According to HSE06+D3(BJ), BiInTeS2 (Pm) has a unit-cell volume of 256.7 Å³, a number of formula units Z of 2 and a volume per atom of 25.67 Å³.
According to r2SCAN, Pt3PdGeSi3 (Pm) has a volume of the unit cell (Z = 1) of 123.1 Å³.
According to PBEsol, KVCl6 (R-3) has a unit cell volume (hexagonal axes, 24 atoms) of 588.8 Å³ and a volume per atom of 24.53 Å³.
At the PET-OMat-S+D3(BJ) (machine-learned potential) level, magnesium germanium nitride (P3m1) shows a cell volume (4 atoms) of 48.02 Å³.